With r2SCAN with HSE06 band edges, we obtain for a H interstitial defect in Ca3Ga2N4 (C2/c) a transition level ε(+/−) measured from the VBM of 1.98 eV and a transition level ε(+/−) measured down from the CBM of 1.20 eV.

With r2SCAN+rVV10, we obtain for Sr2NiRhGe2 (Ibam) a Ge quadrupolar coupling magnitude of 12.9 MHz and a highest ν_NQR(Ge) of 2.14 MHz.

Calculations on MgFe4(PO4)4 (P-1) with HSE06 hybrid DFT yield a computed bandgap of 1.27 eV.

Calculations on AuGeP (C2) with r2SCAN meta-GGA yield a r²SCAN bandgap excluding SOC of 0.44 eV.